Computed values

GGA-PBEsol predicts that tetragonal FeCo4Ga3 in P4/mmm has a unit cell volume (8 atoms) of 90.97 Å³ and a volume per atom of 11.37 Å³.
r2SCAN+rVV10 predicts that trigonal Li2ThBi2 in P-3m1 has a cell volume (5 atoms) of 142.2 Å³ and a volume per atom of 28.44 Å³.
r²SCAN gives Nb3Ir2B4 in Immm a unit cell volume of 204.7 Å³, a number of atoms in the cell of 18 and a volume per atom of 11.37 Å³.
r2SCAN+D3(BJ) predicts that trigonal TiSn3S4Se4 in P3m1 has a volume of the unit cell of 286.8 Å³, a number of formula units Z of 1 and a volume per atom of 23.90 Å³.
SevenNet-l3i5+D3(BJ) (machine-learned potential) gives tetragonal La3YO4Br2I2 in I4mm a unit cell volume (24 atoms) of 561.3 Å³ and a volume per atom of 23.39 Å³.
r²SCAN predicts that orthorhombic ZnY3N in Pmmm has a unit cell volume of 108.5 Å³, a number of formula units Z of 1 and a volume per atom of 21.70 Å³.
HSE gives hexagonal Mg4IrPdGe2 in P-6m2 a conventional cell volume (Z = 1) of 139.4 Å³.
PET-OMat-S (machine-learned potential) predicts that trigonal Mg3HgSTe3 in P3m1 has a unit cell volume of 256.0 Å³ and a number of formula units Z of 1.
r²SCAN gives LiMg2Ga in Fm-3m a cell volume V of 289.6 Å³ and a number of atoms in the cell of 16.
r2SCAN+rVV10 gives orthorhombic Na8Sb2Po in Immm a unit-cell volume (22 atoms) of 615.1 Å³ and a volume per atom of 27.96 Å³.
r²SCAN gives cubic LiNi2Al in Fm-3m a volume of the conventional unit cell of 178.2 Å³ and a number of atoms in the cell of 16.
GGA-PBEsol gives trigonal MnFe in P-3m1 a unit cell volume of 60.95 Å³ and a number of formula units Z of 3.